First-principles data

When Ag2HfF6 (space group P-62m) is calculated with DFT (r2SCAN), the vibrational entropy (50 K) is 33.3 J/(mol K), the vibrational entropy (100 K) is 87.3 J/(mol K), the vibrational entropy (200 K) is 182.7 J/(mol K), the vibrational entropy (298 K) is 256.5 J/(mol K), the vibrational entropy (600 K) is 401.4 J/(mol K) and the vibrational entropy (1000 K) is 513.9 J/(mol K).

When PtAu5Zn6 (space group Immm) is calculated with DFT (r2SCAN), the energy above hull is 18 meV/atom, the cohesive energy is 2.92 eV/atom, the states at Fermi level is 0.24 per eV per atom, the unenhanced Sommerfeld coefficient is 6.8 mJ/(mol K²), the density is 14.14 g/cm³ and the formation energy with spin-orbit coupling is -0.279 eV/atom.

When non-crystalline Al₂O₃-SiO₂-P₂O₅ (37.2 mol% Al₂O₃ and 8.8 mol% P₂O₅, balance SiO₂) is calculated with r²SCAN+rVV10 (remark: a learned potential made the glass), the vibrational entropy at 300 K is 1.68 k_B per atom and the zero-point energy is 99.1 meV/atom.

We ran PBEsol+DMFT on Al₆Nb (space group C2/m) (+1.6% uniaxial strain along [001], other dimensions held) and found that its electronic heat capacity coefficient γ is 8.246 mJ/(mol K²).

We ran PBEsol+DMFT on CrS₄Se₂V₂ (space group P3m1) (+2.25% biaxial strain in the (0001) plane) and found that its electronic heat capacity coefficient γ is 29.088 mJ/(mol K²).

We ran r²SCAN+rVV10 on IrSbSr (space group C2/m) and found that its energy above hull is 107 meV/atom, its cohesive energy is 4.80 eV/atom, its states at Fermi level is 0.29 per eV per atom, its unenhanced Sommerfeld coefficient is 2.04 mJ/(mol K²), its density is 8.54 g/cm³ and its formation energy with spin-orbit coupling is -0.670 eV/atom.

When Ce₂Co₅Fe₁₂ (space group R-3m) is calculated with DFT (r2SCAN), the energy above hull is 125 meV/atom, the cohesive energy is 4.62 eV/atom, the states at Fermi level is 0.98 per eV per atom, the unenhanced Sommerfeld coefficient is 43.7 mJ/(mol K²) and the density is 7.97 g/cm³.

When erbium chromite (ErCrO₃) (space group Pnma) is calculated with r²SCAN+U, the vibrational entropy (50 K) is 5.5 J/(mol K), the vibrational entropy (100 K) is 21.0 J/(mol K), the vibrational entropy (200 K) is 57.5 J/(mol K), the vibrational entropy (298 K) is 91.0 J/(mol K), the vibrational entropy (600 K) is 165.5 J/(mol K) and the vibrational entropy (1000 K) is 226.0 J/(mol K).

We ran DFT (r2SCAN) on FeIrNi₄ (space group Cmmm) and found that its energy above hull is 27 meV/atom, its cohesive energy is 5.13 eV/atom, its states at Fermi level is 0.57 per eV per atom, its unenhanced Sommerfeld coefficient is 8.04 mJ/(mol K²), its density is 11.61 g/cm³ and its formation energy with spin-orbit coupling is -0.067 eV/atom.

We ran DFT (r2SCAN) on AgIn with Au on 2 of 10 Ag sites and Sn on 3 of 10 In sites (remark: it fails the test of stability) and found that its volume change on forming from the elements is -0.417 %, its heat of formation is -0.0297 eV/atom and its energy above competing phases is 0.092 eV/atom.

We ran DFT (r2SCAN) on O₉Pt₃Sr₂ (space group I23) and found that its energy above hull is 0.0 meV/atom, its cohesive energy is 4.70 eV/atom, its states at Fermi level is 0.38 per eV per atom, its unenhanced Sommerfeld coefficient is 12.3 mJ/(mol K²), its density is 7.51 g/cm³ and its formation energy with spin-orbit coupling is -1.429 eV/atom.

When NiRh₄Sn₃Sr₂ (space group P-4m2) is calculated with DFT (r2SCAN), the energy above hull is 58 meV/atom, the cohesive energy is 4.50 eV/atom, the states at Fermi level is 0.54 per eV per atom, the unenhanced Sommerfeld coefficient is 12.8 mJ/(mol K²), the density is 7.92 g/cm³ and the formation energy with spin-orbit coupling is -0.515 eV/atom.